formula, symmetry, case, theory, remark, result
Li₂PtO₃, C2/m, at a temperature of 300 K, r2SCAN, -, third-order anharmonic force in classically sampled thermal configurations as a percent of the harmonic force 15; four-phonon scattering as a percentage of all scattering of heat-carrying phonons 21
PtCuZn2, P4/mmm, -, r2SCAN, -, shortest Cu–Zn bond length 2.65 Å; shortest Pt–Zn bond length 2.65 Å
ScFe6P4, P-6m2, -, r2SCAN, -, maximum local spin magnetic moment μ_spin within a sphere 2.24 μB
Y2PdZn3Al4, P-4m2, -, r2SCAN, -, N(EF) 0.39 per eV per atom
HfTiN, C2/m, -, r2SCAN, -, Hf 5d partial density of states at the Fermi level per eV per Hf atom 0.83; Ti 3d partial density of states at the Fermi level per eV per Ti atom 1.15; N 2p partial density of states at the Fermi level per eV per N atom 0.092
VCr₃Mn(100), Cmmm, -, r2SCAN, -, work function φ 4.64 eV
Rb₂CaH₂Cl₂, I4/mmm, -, r2SCAN+rVV10, -, formation energy relative to the convex hull 58 meV per atom; cohesive energy 3.14 eV/atom; D_calc 2.71 g/cm^3
MgHgZn2S4, I-42m, -, PET-OMat-S+D3(BJ) (machine-learned potential), -, volume per atom 21.6 Å^3/atom
Ca₄CoO₆, R3̄c, -, HSE06, -, theoretical band gap Eg 3.02 eV
Hf₅AlSn₂, I4/mcm, -, r2SCAN, -, aluminum electric field gradient (Vzz) 1.37 ×10²¹ V/m²; EFG asymmetry (Al) 0.00; Al NQCC (absolute value) 4.86 MHz; highest-frequency Al NQR line 1.46 MHz; tin electric field gradient (Vzz) 12.2 ×10²¹ V/m²; EFG asymmetry (Sn) 0.92
LaYS₃, Pnma, at a temperature of 300 K, r2SCAN, -, lattice heat conductivity 2.6 W/m-K; κ_lat without phonon-isotope scattering 2.6 W/m-K; lattice thermal conductivity at a grain size of 100 nm 1.9 W/m-K; thermal diffusivity due to phonons 1.6 mm²/s; constant-volume heat capacity 1.64 MJ/(m³ K); heat-capacity-weighted anharmonic linewidth-to-frequency ratio in percent 2.2
amorphous TiO₂, -, "Cl interstitial (Clᵢ), site-to-site average", HSE06, this method missed its lab check; a learned potential made the glass; only 3 of 6 sites gave a value, "vertical level position in the gap measured from EV, charge change -1 to 0 0.38 eV; vertical CTL (-1 → 0) depth from the CBM 3.85 eV"